Calculations on C12H8O4Pb (C2/c) with r²SCAN+rVV10 yield an electron effective mass along the b axis of 0.81 m_e, an electron mass in a direction 13° away from the perpendicular to the b–c plane of 1.2 m_e and an electron m* at 13° relative to the c axis of 2.2 m_e.